Q: What does PET-MAD-S 1.6 (machine-learned potential) give for zincblende GaSb?
A: The volume of the conventional unit cell (Z = 4) is 231.3 Å³ and the volume per atom is 28.92 Å³.

Task: estimate the LAK result for ordered Si<sub>0.5</sub>Sn<sub>0.5</sub> (Pm-3m, #221).
Answer: unit cell volume 42.35 Å³ and number of atoms in the cell 2

Task: estimate the GGA-PBE result for ErFe3Mn3Sn6 (P6mm).
Answer: cell volume (Z = 1) 229.6 Å³ and volume per atom 17.66 Å³

Q: What does GGA-PBEsol give for HfOS (P213)?
A: The unit cell volume is 178.4 Å³ and the number of atoms in the cell is 12.

Q: What does r²SCAN give for Ba<sub>2</sub>La<sub>7</sub>As<sub>3</sub>S<sub>6</sub> (I4/mmm, #139)?
A: The cell volume V is 1025 Å³, the number of formula units Z is 2 and the volume per atom is 28.46 Å³.

Q: What does SevenNet-0 (machine-learned potential) give for tetragonal ordered YbSb2O4Br0.5Cl0.5 (I4/mmm)?
A: The volume of the conventional unit cell is 507.0 Å³ and the number of atoms in the cell is 32.

Q: What does r²SCAN give for CsKSn<sub>4</sub>Cl<sub>10</sub> (I422, #97)?
A: The unit-cell volume is 963.1 Å³ and the number of formula units Z is 2.

Task: estimate the GGA-PBEsol result for Zr<sub>2</sub>SnO<sub>2</sub> (I4/mmm, #139).
Answer: unit cell volume 146.9 Å³, number of formula units Z 2 and volume per atom 14.69 Å³

Task: estimate the EAM (force field) result for Fe<sub>2</sub>PtPd (Pmmm, #47).
Answer: unit cell volume 52.02 Å³ and number of formula units Z 1

Q: What does r²SCAN give for HfTiNb3 (Cmcm)?
A: The volume of the unit cell is 372.6 Å³ and the number of atoms in the cell is 20.

Task: estimate the r²SCAN+rVV10 result for Bi17CmSb6Se36 (Pm).
Answer: cell volume 1754 Å³ and number of atoms in the cell 60

Q: What does SevenNet-l3i5 (machine-learned potential) give for Y2Si2S7 (C2/m)?
A: The cell volume (Z = 2) is 548.9 Å³ and the volume per atom is 24.95 Å³.

Task: estimate the vdW-DF2 result for CsGdZnTe3 (Cmcm).
Answer: cell volume (Z = 4) 967.9 Å³

Q: What does DFT-LDA give for Al<sub>2</sub>RuCu (Fm-3m, #225)?
A: The unit cell volume is 204.3 Å³, the number of formula units Z is 4 and the volume per atom is 12.77 Å³.

Task: estimate the HSE result for MgHg3SeTe3 (R3m).
Answer: volume of the conventional unit cell (hexagonal axes) 802.3 Å³ and number of formula units Z 3

Q: What does HSE give for defect chalcopyrite ZnGa<sub>2</sub>Te<sub>4</sub>?
A: The unit cell volume is 433.6 Å³ and the number of formula units Z is 2.